Calculated properties

RuBaP (space group P4/nmm) by r2SCAN => ħω_max 48 meV